Computed values

With r2SCAN+U, we obtain for Sr3Fe3SbSi2O14 in P321 (at 300 K) a 50% quantile of the κL-weighted phonon frequency distribution for a 100 nm grain size of 83 cm-1 and a 90% quantile of the κL-weighted phonon frequency distribution for a 100 nm grain size of 346 cm-1.
Calculations on trigonal ordered W0.5Mo0.5S2 in P-3m1 (temperature: 300) with r2SCAN+rVV10 yield a κph ∥ c (300 K, BTE, r2SCAN) of 1.01 W/m·K.
With r²SCAN, we obtain for Sr3Zn3Bi in P63/m an electronic density of states N(EF) with SO coupling of 0.40 per eV per atom.
Calculations on AlGaN2(0001) with a ScNiGa2 overlayer with r²SCAN yield a specific interfacial energy of 0.57 J m-2.
Calculations on the neutral Ba vacancy in monoclinic Ba2F10Mg3 in C2/m (Wyckoff 4i, x = 0.11, y = 0, z = 0.72, barium-rich growth) with r²SCAN yield a formation enthalpy of 14.7 eV.
Calculations on orthorhombic C2CoLa in Amm2 with PBEsol+DMFT yield a maximum dynamically screened moment of a d shell in the paramagnetic state of 0.160 μ_B and a largest instantaneous d-shell magnetic moment of 1.448 μ_B.
With r2SCANh, we obtain for tetragonal Ag3CuLa20S32 in I-4 a calculated band gap of 2.0 eV.
Calculations on tetragonal IOSc in I4/m with r2SCAN+rVV10 yield a crystal density of 4.68 g cm⁻³, an energy relative to competing phases of 130 meV atom⁻¹ and an atomization energy per atom of 5.55 eV atom⁻¹.
Calculations on Ni6SiB2 in Immm with r²SCAN yield a color coordinate L* of 80, an a* of 0.00, a CIE 1976 b* coordinate of 5 and a C* of 5.
With r2SCAN, without spin-orbit coupling, averaged at 300 K, over all directions, we obtain for trigonal Ni2O6Si in P-31m an average hole effective mass of 2.27 m_0.
Calculations on rhombohedral NiO2Pd in R-3m (under biaxial strain of +1% in the (0001) plane, other dimensions fixed) with HSE yield a lowest zone-center optical phonon frequency (negative if imaginary) of -370.5 cm-1.
Calculations on the (10-11) surface of La6IrO12 in R-3 (ending in O over LaO) with r²SCAN yield a Δz of surface O (positive away from the slab center) of -0.22 Å.